1. SrAg2SnS3Se (P1): HSE longest distance from Sr to its first shell of neighbours 3.445 Å
2. monoclinic Zn$_{2}$Sr$_{2}$As$_{3}$ (C2/m), ε$_{biax}$ = -2.4% in the (001) plane: r²SCAN longest distance from Sr to its first shell of neighbours 3.449 Å, strain normal to the (001) plane 1.694 %